Simulation summary

TiNb5N3 (Cm, monoclinic) / r2SCAN / unit cell volume: 238.3 Å³ / number of formula units Z: 2